DFT results

At the r²SCAN+rVV10 level, MgSiF₆·6H₂O (No. 14) shows a unit-cell volume (Z = 2) of 487.2 Å³.

According to DFT-PBE, Cu₂La (No. 191) has a unit cell volume (3 atoms) of 62.97 Å³.

According to DFT-r2SCAN, Cd2MgSe2Te (P3m1) has a volume of the unit cell (6 atoms) of 181.6 Å³.

At the SOGGA level, Ac₂BiLi₄Na₂Sb₃ (No. 8) shows a volume of the unit cell (Z = 2) of 605.3 Å³.

At the PET-OMAD-S (machine-learned potential) level, AlBeInSe₄ (No. 82) shows a cell volume V of 331.0 Å³ and a number of formula units Z of 2.

According to r²SCAN+rVV10, Te₂V₃ (No. 139) has a unit-cell volume of 192.2 Å³ and a number of formula units Z of 2.

At the DFT-PBEsol level, Pd₄Si (No. 65) shows a unit cell volume of 148.6 Å³, a number of atoms in the cell of 10 and a volume per atom of 14.86 Å³.

According to DFT-PBE, As₂Ga₈P₃Sb₃ (No. 156) has a volume of the unit cell of 398.6 Å³, a number of atoms in the cell of 16 and a volume per atom of 24.91 Å³.